formula, symmetry, functional, energy above the hull (EAH) [meV/atom], cohesive energy E_c [eV per atom], electronic density of states at the Fermi level N(E_F) [per eV per atom], Sommerfeld parameter γ from the bare DOS at E_F [mJ/(mol K²)], density ρ [g cm⁻³], E_form (SOC) [eV per atom]
GePb₂S₅Sn, "Cmc2₁, No. 36", r2SCAN+rVV10, 49, 3.76, 0.04, 0.81, 5.80, -0.466
Se₂Sn₃Te, "P3̄m1, No. 164", r2SCAN+rVV10, 34, 3.43, 0.009, 0.12, 6.28, -0.368